Simulation summary

* InAsS3 in Cmc21, no. 36: r2SCAN meta-GGA index of refraction for a-polarized light 3.420, refractive index n_b (E ∥ b) 2.558, n_c 3.028
* TiNbC2 in C2/m, no. 12, (101) slab: r2SCAN meta-GGA WF 3.7 eV
* Ac2SiCl2 in P-3m1, no. 164: HSE06 hybrid DFT computed band gap 1.0 eV
* Ba3InRuIrO9 in P63mc, no. 186: HSE06 hybrid DFT electronic part of the relative permittivity (ε_el) 5.57, index of refraction 2.36, double refraction 0.360, reflectivity below the band gap 0.164, α_el 30.4 Å³ per formula unit
* Mg2Rh2Si in P4/mbm, no. 127: r2SCAN meta-GGA imaginary part of the interband dielectric function at 0.5 eV 8.9, imaginary part of the interband dielectric function at 0.75 eV 9.1, imaginary part of the interband dielectric function at 1 eV 11, imaginary part of the interband dielectric function at 1.25 eV 6.9, imaginary part of the interband dielectric function at 1.5 eV 7.1, imaginary part of the interband dielectric function at 2 eV 14
* bismuth(III) telluride (Bi2Te3) in Fmm2, no. 42: r2SCAN+rVV10 E_hull 16 meV atom⁻¹, energy of cohesion 2.77 eV per atom, density 7.41 g/cm³, SOC-corrected formation energy -0.173 eV per atom; vs experimental value: Bi2Te3 (R-3m): cohesive energy = 2.34 eV per atom (heats of formation), density = 7.73 g/cm³ (298 K), formation enthalpy = -77.4 kJ/mol (298 K)
* Hf2ZrPt2 in P4/mbm, no. 127: r2SCAN meta-GGA real part of the relative permittivity at 633 nm -5.5, dielectric loss factor ε″ at 633 nm wavelength 23
* Sr2LaAu3 in Cmmm, no. 65: r2SCAN meta-GGA density 9.18 g/cm³, E_compound − E_competing phases 46 meV atom⁻¹, energy of cohesion 3.75 eV per atom, electronic density of states at the Fermi level N(E_F) 0.65 per eV per atom
* V12Si3As in Pmmm, no. 47: r2SCAN meta-GGA (remark: metallic, and in good metals electrons carry most of the heat) K/G 2.48, longitudinal acoustic velocity 7.17 km/s, transverse sound velocity 3.67 km/s, mean sound speed 4.12 km/s, Debye temperature 523 K, theoretical minimum κ_L 1.5 W/(m K)
* InTeS in Cmcm, no. 63: DFT (PBEsol) (remark: without LO-TO splitting) highest optical phonon frequency at Γ 239 cm^-1
* Ge4Te3Se in R3m, no. 160: HSE06 hybrid DFT (remark: doubtful: it includes the strain energy of another functional's geometry) mixing enthalpy with respect to R3m GeTe and R3m GeSe 13.00 meV atom⁻¹
* Na2YbCdSb2 in Pmc21, no. 26: r2SCAN+SOC (remark: The undoped crystal's own electrons and holes change the coefficient by 10 μV/K or more up to 10²¹ per cm³ at 300 K, up to 10²¹ at 600 K and up to 10²¹ at 900 K, and the second set's often at heavier doping and lower temperature too. Those values, of which some even have their sign reversed, hang on the overlap, and on giving electrons and holes the same relaxation time. r2SCAN can close a real gap. HSE06 gives these bands a gap of 0.68 eV; The holes are so heavy that they may hop rather than move in bands, which the calculation assumes) intrinsic Seebeck coefficient at room temperature -122 uV/K, intrinsic Seebeck coefficient at 600 K -116 uV/K, intrinsic Seebeck coefficient at 900 K -114 uV/K